DFT results

## Y$_{2}$HfCo$_{2}$ (Immm)
DFT (r2SCAN) results
average Co spin magnetic moment within the atomic sphere: 0.79 Bohr magnetons